DFT results

| compound | symmetry | case | method | remark | result |
|---|---|---|---|---|---|
| KLaTe2 (0001) with a Sb2Te2Se (0001) overlayer | - | - | r2SCAN+rVV10 | - | W_sep 0.19 J/m²; shortest distance across the interface 3.32 Å; interface dipole Δ 1.19 eV |
| Rb3Ta(O2)4 (rubidium tetraperoxotantalate) | I-42m, tetragonal | - | r2SCAN meta-GGA | - | NLO coefficient d_powder 0.54 pm/V; max. d_SHG (all polarizations parallel) 0.73 pm/V; Miller's delta 0.128 pm/V |
| LiInZrS4 | Imma, orthorhombic | - | r2SCAN meta-GGA | - | closest Li–S contact distance 2.44 Å; closest Zr–S contact distance 2.57 Å; closest In–S contact distance 2.59 Å |
| Ta2W5Mo5 | C2/m, monoclinic | - | r2SCAN meta-GGA | - | bandwidth of hyperbolic dispersion 0.00 eV; mean imaginary dielectric constant ε₂ due to interband transitions at wavelengths of 800 to 2500 nm 32 |
| AcRuIrGe2 | I-4m2, tetragonal | - | r2SCAN meta-GGA | - | principal EFG component Vzz at the Ac site -30.5 ×10²¹ V/m²; ηQ(Ac) 0.00; ηQ(Ru) 0.00 |
| LiGa3SnP4 | R3m, rhombohedral | - | r2SCAN+rVV10 | - | enthalpy of formation -0.45 eV per atom |
| CoPdSn4 | R-3m, rhombohedral | - | r2SCAN meta-GGA | - | Co 3d orbital occupancy per atom 8.1; centroid of the occupied Co 3d PDOS (EF = 0) -1.50 eV; Pd 4d orbital occupancy per atom 9.3; centroid of the occupied Pd 4d PDOS (EF = 0) -3.92 eV; Sn 5s orbital occupancy per atom 1.4; centroid of the occupied Sn 5s PDOS (EF = 0) -7.67 eV |
| defect chalcopyrite zinc gallium telluride | I-4, tetragonal | Ga-site Si, 2b site (0, 0, 0.5), under growth conditions most favorable to the defect | r2SCAN+rVV10 with HSE06 band edges | - | defect formation enthalpy with the Fermi energy at midgap 0.67 eV |
| CsLi2Cl2F | Cmcm, orthorhombic | - | r2SCAN+rVV10 shifted to the HSE06 gap | - | direct absorption onset at α = 1 μm⁻¹ 6.93 eV; theoretical energy difference ΔE (absorption onset minus band gap) 0.13 eV; direct absorption onset at α = 10 μm⁻¹ 7.70 eV; 589 nm absorption coefficient due to k-conserving transitions 0.00 per μm; limiting efficiency of a 0.5-micrometre-thick solar cell based on the direct absorption spectrum 0.0 % |
| Hf2ZrNi3PdAs4 | Pm, monoclinic | - | r2SCAN meta-GGA | - | principal EFG component Vzz at the Zr site -3.89 ×10²¹ V/m²; ηQ(Zr) 0.54; size of the Zr NMR quadrupolar coupling CQ 16.6 MHz; highest Zr NQR frequency 4.73 MHz |
| Si2N2O (110) with a Pt (111) overlayer, fit 4 | - | - | r2SCAN+rVV10 with HSE06 band edges | this method failed a lab check: a barrier's change between two metals on one substrate | Schottky barrier to the conduction band 4.57 eV; Schottky barrier to the valence band 2.08 eV |
| RhSbS3 | Pnma, orthorhombic | - | r2SCAN meta-GGA | - | square root of the a-axis mean-square displacement of Rh at 298 K 0.072 Å; u_rms(Rh) along b at 298 K 0.062 Å; Rh c-axis RMS displacement at 298 K 0.075 Å; square root of the a-axis mean-square displacement of Sb at 298 K 0.100 Å; u_rms(Sb) along b at 298 K 0.089 Å; Sb c-axis RMS displacement at 298 K 0.128 Å |
| Cr2Rh3Ir3 | P-6m2 | - | r2SCAN meta-GGA | - | DOS at EF with SOC 0.89 per eV per atom; binding energy per atom relative to free atoms (SOC included) 5.42 eV per atom |
| L12 TiPd3(100) slab | - | terminated by half a plane of Pd, with TiPd beneath | r2SCAN meta-GGA | - | work function Φ 4.41 eV |
| MnP3O9 (manganese(III) metaphosphate) | P-1, triclinic | - | r2SCAN+U | - | largest spin magnetic moment in an atom-centered sphere 3.32 μ_B |
| WMo3Si8 | P4/mmm, tetragonal | - | r2SCAN meta-GGA | - | average volume per atom 13.4 Å3/atom |
| Ba3MgGeN4 | Pnna, orthorhombic | for T = 300 K | r2SCAN meta-GGA | - | lattice thermal conductivity along the a axis 1.9 W/m-K; LTC along the b-axis 3.0 W/m-K; lattice thermal conductivity along the c axis 1.7 W/m-K |
| LaIr2Sn2 | P4/nmm, tetragonal | - | r2SCAN meta-GGA | - | crystal density 11.51 g/cm^3; energy above the convex hull of competing phases -22 meV atom⁻¹; E_coh per atom 5.59 eV per atom; electronic DOS g(EF) 0.527 per eV per atom |
| (NH4)2HPO3·H2O | P21/c | - | r2SCAN+rVV10 | - | energy separation between the two highest valence bands 0.00 eV |
| TiFe2Pt | P4/mmm, tetragonal | - | r2SCAN meta-GGA | - | interband part of Im ε(ω) at a photon energy of 0.5 eV 31; interband part of Im ε(ω) at a photon energy of 0.75 eV 28; interband part of Im ε(ω) at a photon energy of 1 eV 26; interband part of Im ε(ω) at a photon energy of 1.25 eV 25; interband part of Im ε(ω) at a photon energy of 1.5 eV 31; interband part of Im ε(ω) at a photon energy of 2 eV 38 |
| KNaThF6(10-10) slab | P-3, trigonal | terminated by half a plane of Na, with F beneath, from the bulk band edges | HSE06 hybrid DFT | - | E_vac − E_VBM 9.01 eV |
| Ge4Se9 | Pca21 | Se vacancy, site 4a at 0.15 0.3 0.09, in the growth that favours it most | r2SCAN+rVV10 with HSE06 band edges | further charges may be stable | E_form at the VBM (q = 0) 1.20 eV; E_form at the VBM (q = -1) 2.91 eV; E_form at the VBM (q = -2) 4.77 eV |
| LuNbxTa1−xO4 (x = 0.5) | C2/c, monoclinic | random solid solution | r2SCAN meta-GGA | - | alloy formation energy relative to the end members 0.3 meV atom⁻¹; ΔH_mix/[x(1 − x)] 0.008 eV per shared site; crystal density 8.79 g/cm^3; excess volume relative to Vegard's law -0.1 % |
| C16H17NO4S2 | P-1 | - | r2SCAN+rVV10 | - | closest C–H contact distance 1.08 Å; closest C–O contact distance 1.22 Å; closest C–N contact distance 1.34 Å; shortest C–C bond length 1.36 Å; closest C–S contact distance 1.67 Å |